First-principles data

Q: What does DFT-r2SCAN give for RbLi2YF6 [P21]?
A: The cell volume is 253.2 Å³ and the number of formula units Z is 2.

Task: estimate the DFT-PBEsol result for Hf4PbGeAs6 [I-42m].
Answer: cell volume 462.2 Å³ and number of atoms in the cell 24